At the DFT-r2SCAN level, As4 Cd1 Ga4 Se1 (#160) shows a unit-cell volume (hexagonal axes) of 713.9 Å³ and a number of formula units Z of 3.